Simulation summary

When Ru2NiSn (P4/mmm, no. 123) is calculated with r2SCAN, the volume of the conventional unit cell is 57.14 Å³ and the number of formula units Z is 1.
We ran r2SCAN on SrYPt2Zn2 (P-3m1, no. 164) and found that its volume of the conventional unit cell (Z = 1) is 130.8 Å³.
When PbHg4Se2Te3 (R3m, no. 160) is calculated with AM05, the volume of the conventional unit cell (hexagonal axes, 30 atoms) is 1041 Å³ and the volume per atom is 34.69 Å³.
When LiMgCr6GaC3 (P3m1) is calculated with r2SCAN, the volume of the conventional unit cell is 150.7 Å³ and the number of formula units Z is 1.
When α-cristobalite-like carbon dioxide is calculated with PBEsol, the volume of the conventional unit cell (12 atoms) is 90.81 Å³ and the volume per atom is 7.568 Å³.
When lead manganese tungstate (Fm-3m, no. 225) is calculated with r2SCAN+U, the volume of the conventional unit cell is 531.6 Å³, the number of atoms in the cell is 40 and the volume per atom is 13.29 Å³.
When Ga2InAl2N5 (R3m, no. 160) is calculated with SevenNet-l3i5 (machine-learned potential), the volume of the conventional unit cell (hexagonal axes) is 296.2 Å³ and the number of formula units Z is 3.
We ran r2SCAN on Pb2Cd2S3Se (R-3m, no. 166) and found that its volume of the conventional unit cell (hexagonal axes) is 575.5 Å³, its number of atoms in the cell is 24 and its volume per atom is 23.98 Å³.
We ran HSE06 on CsNbO3 (P4mm) and found that its volume of the conventional unit cell (Z = 1) is 90.37 Å³.
When Cs2KRhF6 (Fm-3m, no. 225) is calculated with r2SCAN, the volume of the conventional unit cell (40 atoms) is 744.1 Å³ and the volume per atom is 18.60 Å³.
When Li2VNbO6 (R-3) is calculated with PBE, the volume of the conventional unit cell (hexagonal axes) is 302.3 Å³ and the number of formula units Z is 3.
We ran r2SCAN on Li2CuBiS4 (I-42m, no. 121) and found that its volume of the conventional unit cell is 342.2 Å³ and its number of atoms in the cell is 16.
We ran MACE-MPA-0 (machine-learned potential) on cuprous aluminate (P3m1, no. 156) and found that its volume of the conventional unit cell (Z = 1) is 46.74 Å³ and its volume per atom is 11.69 Å³.
When Na2ZnPbSeS3 (Cm, no. 8) is calculated with r2SCAN, the volume of the conventional unit cell is 423.8 Å³, the number of atoms in the cell is 16 and the volume per atom is 26.48 Å³.
We ran SevenNet-0 (machine-learned potential) on Zr2SiGeO8 (I-4m2) and found that its volume of the conventional unit cell is 282.6 Å³ and its number of formula units Z is 2.
When ScNiZn (Cmcm, no. 63) is calculated with r2SCAN, the volume of the conventional unit cell (Z = 4) is 183.0 Å³ and the volume per atom is 15.25 Å³.
We ran r2SCAN on MnIr2In4 (R-3m) (remark: not the ground state) and found that its volume of the conventional unit cell (hexagonal axes, 21 atoms) is 396.2 Å³.
We ran r2SCAN on NbZrW2C4 (P2/m, no. 10) and found that its volume of the conventional unit cell (Z = 1) is 88.99 Å³ and its volume per atom is 11.12 Å³.
We ran PBEsol on ordered InAs0.5Sb0.5 (P-4m2, no. 115) and found that its volume of the conventional unit cell is 125.2 Å³ and its number of atoms in the cell is 4.
When antimony sulfide (R-3m, no. 166) is calculated with PET-OMAD-S+D3(BJ) (machine-learned potential), the volume of the conventional unit cell (hexagonal axes, Z = 3) is 334.8 Å³.
We ran r2SCAN+rVV10 on Ruddlesden–Popper Ba3Zr2O7 and found that its volume of the conventional unit cell (Z = 2) is 382.8 Å³ and its volume per atom is 15.95 Å³.
We ran r2SCAN on SrCu2Ga (R-3m) and found that its volume of the conventional unit cell (hexagonal axes, 12 atoms) is 248.8 Å³.
We ran MACE-MPA-0 (machine-learned potential) on TiNbGaAl (Pmmm) and found that its volume of the conventional unit cell (4 atoms) is 64.46 Å³.
When W2SiSe4S2 (P-3m1, no. 164) is calculated with r2SCAN+rVV10, the volume of the conventional unit cell is 178.4 Å³, the number of formula units Z is 1 and the volume per atom is 19.82 Å³.
We ran PBEsol on VHfCN (R3m, no. 160) and found that its volume of the conventional unit cell (hexagonal axes, Z = 3) is 122.4 Å³ and its volume per atom is 10.20 Å³.
When HgMg2S2Se (R3m, no. 160) is calculated with PET-OMAD-S+D3(BJ) (machine-learned potential), the volume of the conventional unit cell (hexagonal axes) is 427.8 Å³ and the number of formula units Z is 3.
We ran HSE06 on Li3AlGa2O6 (C2/m) and found that its volume of the conventional unit cell (24 atoms) is 204.6 Å³ and its volume per atom is 8.526 Å³.
We ran r2SCAN on MgRhH2 (P4/mmm, no. 123) and found that its volume of the conventional unit cell is 37.00 Å³ and its number of atoms in the cell is 4.
We ran LDA on beta-indium monoselenide (P63/mmc, no. 194) and found that its volume of the conventional unit cell (8 atoms) is 227.6 Å³.
We ran PBEsol on MgCdZn2O4 (Amm2, no. 38) and found that its volume of the conventional unit cell is 215.4 Å³ and its number of atoms in the cell is 16.
When PtBiSb (P213, no. 198) is calculated with r2SCAN, the volume of the conventional unit cell (Z = 4) is 292.4 Å³.
When WReS3Te (P3m1, no. 156) is calculated with PBE+D3(BJ), the volume of the conventional unit cell (Z = 1) is 114.2 Å³.